- Sr3Ga3Si2 in Cmcm: DFT (r2SCAN) colour parameter L* 72, a* 2, colour coordinate b* -3, CIE 1976 a,b chroma 4